Computed values

| compound | symmetry | functional | N(E_F) [per eV per atom] |
|---|---|---|---|
| monoclinic Bi2GeTi8 | C2/m | r²SCAN | 0.65 |
| hexagonal Ca6RuSb2 | P-62m | r²SCAN+rVV10 | 0.33 |
| hexagonal B2GaNb4P | P-6m2 | r²SCAN | 0.20 |
| trigonal LaPt2ScSi2 | P-3m1 | r²SCAN | 0.34 |
| tetragonal EuSb2Zn | P4/nmm | r²SCAN+rVV10 | 0.34 |
| tetragonal GaNbTa2 | P4/mmm | r²SCAN | 0.41 |
| Ca3MgIn3 | C2/m | r²SCAN | 0.64 |
| Mg2Pd8As | Immm | r²SCAN | 0.32 |
| monoclinic In2Si4Sr3 | C2/m | r²SCAN | 0.14 |
| cubic Mn3MoN | Pm-3m | r²SCAN | 0.49 |
| Pd9GaSb2 | P4/mmm | r²SCAN | 0.35 |
| trigonal ordered Hf0.5Ti1.5N | P-3m1 | r²SCAN | 0.89 |
| tetragonal Al2Lu3 | P42/mnm | r²SCAN | 0.59 |
| cubic In3Pu | Pm-3m | r²SCAN | 0.69 |
| tetragonal CuTaZr | P4/nmm | r²SCAN | 0.86 |
| tetragonal HfNb2Pd | P4mm | r²SCAN | 0.77 |
| tetragonal Au4In2K | I4/mcm | r²SCAN | 0.25 |
| tetragonal Al2FeLaMg | P4/mmm | r²SCAN | 0.31 |
| WMo2 | P-1 | r²SCAN | 0.48 |
| orthorhombic RhV | Cmmm | r²SCAN | 0.46 |
| orthorhombic BaCa2O5Pd | Immm | r²SCAN | 0.056 |
| tetragonal CeP2Rh2 | P4/nmm | r²SCAN | 0.59 |
| Mg4In4Sn5 | I4/m | r²SCAN | 0.42 |
| monoclinic ordered AgSe0.5S0.5 | Cm | r²SCAN | 0.30 |
| orthorhombic CoFeTa | Imma | r²SCAN | 1.13 |
| LuScO2 | R-3m | r²SCAN | 0.18 |
| hexagonal AlB8Nb2Ti | P6/mmm | r²SCAN | 0.21 |
| SrPtZn2Ge | Imm2 | r²SCAN | 0.48 |
| MgTi5Ir6 | Immm | r²SCAN | 0.75 |
| tetragonal ordered CaNi2Sb1.5As0.5 | P-4m2 | r²SCAN | 0.52 |
| tetragonal AuTaTi | P4/nmm | r²SCAN | 0.85 |
| monoclinic CoGe3Zr3 | C2/m | r²SCAN | 0.43 |